{"compound": "Mg2SiO4", "space_group": "C2/m", "method": "TPSS", "cell volume (Z = 2) [Å³]": 129.3}
{"compound": "LaYTaNbO8", "space_group": "P2", "method": "r²SCAN", "cell volume (12 atoms) [Å³]": 156.4, "volume per atom [Å³]": 13.04}
{"compound": "HfZrTiWS8", "space_group": "P2/m", "method": "r²SCAN+rVV10", "cell volume [Å³]": 244.6, "number of formula units Z": 1}
{"compound": "holmium orthoferrite (HoFeO3)", "method": "revPBE", "cell volume [Å³]": 231.4, "number of atoms in the cell": 20}
{"compound": "Pb3CdS4", "space_group": "R-3m", "method": "r²SCAN+rVV10", "cell volume (hexagonal axes, Z = 3) [Å³]": 589.0}
{"compound": "ScNiC2", "space_group": "P4/nmm", "method": "r²SCAN", "cell volume [Å³]": 81.27, "number of formula units Z": 2}
{"compound": "CdSn3O4", "space_group": "Amm2", "method": "rVV10", "cell volume [Å³]": 293.1, "number of atoms in the cell": 16}
{"compound": "W5P4", "space_group": "I4/m", "method": "PBE", "cell volume [Å³]": 285.8, "number of atoms in the cell": 18}
{"compound": "Bi12GeO20", "space_group": "I-4", "method": "HSE06", "cell volume (66 atoms) [Å³]": 1094, "volume per atom [Å³]": 16.58}
{"compound": "C-type Lu2Si2O7", "method": "PBEsol", "cell volume (Z = 2) [Å³]": 276.4}
{"compound": "La2Al2SiGeO10", "space_group": "C2", "method": "PBEsol", "cell volume [Å³]": 372.5, "number of formula units Z": 2}
{"compound": "TlNbO4", "space_group": "P2/c", "method": "r²SCAN", "cell volume [Å³]": 154.0, "number of atoms in the cell": 12}
{"compound": "CdHg3Zn2Te6", "space_group": "P1", "method": "Stillinger-Weber (force field)", "cell volume [Å³]": 382.5, "number of atoms in the cell": 12}
{"compound": "Sc4MgIn5", "space_group": "P4/mmm", "method": "r²SCAN", "cell volume (Z = 1) [Å³]": 223.3, "volume per atom [Å³]": 22.33}
{"compound": "LiW3O9", "space_group": "P4/mmm", "method": "r²SCAN", "cell volume (13 atoms) [Å³]": 168.5}
{"compound": "Gd2O3", "space_group": "P-4m2", "method": "rigid-ion Morse (force field)", "cell volume [Å³]": 88.31, "number of formula units Z": 1, "volume per atom [Å³]": 17.66}
{"compound": "SrSiB2O6", "space_group": "P212121", "method": "r²SCAN", "cell volume [Å³]": 440.4, "number of formula units Z": 4}
{"compound": "Rb2PtGe2", "space_group": "P-3m1", "method": "AM05", "cell volume (Z = 1) [Å³]": 211.1, "volume per atom [Å³]": 42.22}
{"compound": "Ga2AlN3", "space_group": "P3m1", "method": "PBEsol", "cell volume (Z = 1) [Å³]": 66.41}
{"compound": "Ge5C", "space_group": "Fmmm", "method": "PET-OMAD-S (machine-learned potential)", "cell volume [Å³]": 966.6, "number of formula units Z": 8}
{"compound": "Cu2Al2Te3S", "space_group": "C2", "method": "r²SCAN+rVV10", "cell volume [Å³]": 392.6, "number of atoms in the cell": 16}
{"compound": "Co3ZnC", "space_group": "Pm-3m", "method": "PBE", "cell volume (5 atoms) [Å³]": 52.02}
{"compound": "antigorite m = 17 (Mg48Si34O85(OH)62)", "method": "r²SCANh", "cell volume (291 atoms) [Å³]": 2898}
{"compound": "Mg2Hg2SeTe3", "space_group": "Cm", "method": "PET-OMAD-S (machine-learned potential)", "cell volume [Å³]": 514.8, "number of formula units Z": 2}
{"compound": "PdCl3", "space_group": "C2/c", "method": "r²SCAN+rVV10", "cell volume [Å³]": 705.3, "number of atoms in the cell": 32}
{"compound": "LiCa2NSe", "space_group": "P4/mmm", "method": "r²SCAN", "cell volume [Å³]": 92.15, "number of formula units Z": 1}
{"compound": "ZrGeSiN4", "space_group": "Cm", "method": "PET-OMAD-S (machine-learned potential)", "cell volume [Å³]": 306.6, "number of atoms in the cell": 28}
{"compound": "Li2Rh3As", "space_group": "P4/nmm", "method": "r²SCAN", "cell volume [Å³]": 149.2, "number of atoms in the cell": 12}
{"compound": "HfSe2Br2", "space_group": "C2/m", "method": "HSE06+D3(BJ)", "cell volume (Z = 4) [Å³]": 515.4}
{"compound": "Cu2Zn4GeSi", "space_group": "P-6m2", "method": "PBEsol", "cell volume (8 atoms) [Å³]": 115.9}
{"compound": "Pb3ZrHf2O9", "space_group": "Cmm2", "method": "PBE", "cell volume (30 atoms) [Å³]": 442.2}
{"compound": "Sr6SnPbNF", "space_group": "F-43m", "method": "SevenNet-0+D3(BJ) (machine-learned potential)", "cell volume (40 atoms) [Å³]": 1138}